Crystal  Space group  Method  Shear modulus [GPa]  Young's modulus [GPa]
ZnZr₃  Pm-3n  r2SCAN meta-GGA  54  138